DFT results

- SrMgCl4 [I4_1/a]: HSE06 calculated minimum direct band gap 6.64 eV
- CrMoF6 [R-3]: GW (G0W0@r²SCAN) calculated minimum direct band gap 5.33 eV, calculated E_g^SOC 4.42 eV, VBM splitting between the two spin channels 1.09 eV, energy separation between the spin-up and spin-down conduction band minima 0.80 eV, QP renormalization factor Z_VBM 0.76, quasiparticle weight at the conduction band minimum 0.72
- C8H14 [P2_1/c]: HSE06 calculated minimum direct band gap 6.02 eV, calculated E_g^SOC 5.84 eV
- C6H14Mo2N2O8S4Zn [P2_1]: HSE06 calculated minimum direct band gap 3.68 eV, calculated E_g^SOC 3.66 eV
- AlTaN2 [P6_3/mmc]: HSE06 calculated minimum direct band gap 2.20 eV, calculated E_g^SOC 1.62 eV
- Cu3P2S8 [P-3m1]: HSE06 calculated minimum direct band gap 2.05 eV
- Ba4SrMn2O9 [P321]: HSE06 calculated minimum direct band gap 4.00 eV
- NiSb3(PO4)6 [R3]: HSE06 calculated minimum direct band gap 2.50 eV, calculated E_g^SOC 2.47 eV
- C6H8BaO10S2 [P-1]: HSE06 calculated minimum direct band gap 4.38 eV, calculated E_g^SOC 4.33 eV
- Cs3SrPb2Cl9 [P-3m1]: HSE06 calculated minimum direct band gap 4.18 eV, calculated E_g^SOC 3.19 eV, calculated direct band gap with SOC 3.19 eV
- Cs2Ac2NpSe6 [C2/m]: HSE06 calculated minimum direct band gap 2.49 eV
- BaTc2O8 [C2/m]: HSE06 calculated minimum direct band gap 4.72 eV, calculated E_g^SOC 4.58 eV